## stetindite (CeSiO4), point defect O_{i}
r2SCAN with HSE06 band edges results
zero phonon line (electron capture at charge +1): 2.16 eV
relaxation energy (electron capture at charge +1): 1.10 eV
mean phonon energy (electron capture at charge +1): 51 meV
lower bound on the Huang Rhys factor (electron capture at charge +1): 21.5
classical barrier to nonradiative capture (electron capture at charge +1): 0.25 eV
emission peak if radiative (electron capture at charge +1): 1.05 eV

## Ca2ScSe3 (space group No. 71), in the unit cell of Ca2LaSe3
hybrid DFT (HSE06) results
density of states within about 0.2 eV of the Fermi level: 0.382 states/eV per atom

## Ca2NI (space group P63/mmc), at 600 K
DFT (r2SCAN) results
frequency below which heat is carried in 100 nm grains (50%): 80 cm-1
frequency below which heat is carried in 100 nm grains (90%): 220 cm-1

## Sc9HfAl2 (space group P4/mmm)
DFT (r2SCAN) results
states at the Fermi level per eV per atom of its element (Sc 3d): 0.90
states at the Fermi level per eV per atom of its element (Hf 5d): 1.25
states at the Fermi level per eV per atom of its element (Al 3p): 0.20